Ti3TaAl2C2 (space group P3m1) by DFT (r2SCAN) => plasma energy 3.3 eV, root mean square Fermi speed 0.42 ×10⁶ m/s, states of both spins at Fermi level 0.32 per eV per atom, electron phonon coupling lambda 0.19, transport electron phonon coupling 0.21, phonon energy below which half of the transport coupling lies 32 meV
Ba3Te2O9 (space group #167) by DFT (r2SCAN) => electrons per atom (filled shells, O 2p) 5.1, band centre from the valence band top (filled shells, O 2p) -1.83 eV
CuCo2Y2 (space group #71), using the Y2Ir2Cu cell parameters by PBEsol+DMFT => largest lasting moment of a d shell in the paramagnet 0.371 μB, largest instantaneous moment of a d shell 1.471 μB, mass enhancement of the quasiparticles 1.536
P63/mmc VP(10-10) on P6322 CaTa4O11(10-12) by r²SCAN+rVV10 (remark: this method failed a lab check: work of separation) => work of separation 1.00 J/m²
SnPd6Y2 (space group #164) by DFT (r2SCAN) => unscreened plasma energy of free electrons 4.09 eV, least unscreened plasma energy over polarisations 3.10 eV, lowest plasmon 10.09 eV, sunlight absorbed by an opaque piece 41 %, daylight through a 10 nm film 22 %, width of hyperbolic range 0.00 eV
PuCaLiF8 (space group #5) by r²SCAN+U => energy above hull 50 meV/atom, density 5.14 g/cm³
Pd5Y4Ca (space group #123) by DFT (r2SCAN) => volume 22 Å³ per atom
Ga2Ni4Mg3 (space group #12) by DFT (r2SCAN) => reflectance (450 nm) 44 %, reflectance (550 nm) 56 %, reflectance (633 nm) 61 %, reflectance (650 nm) 62 %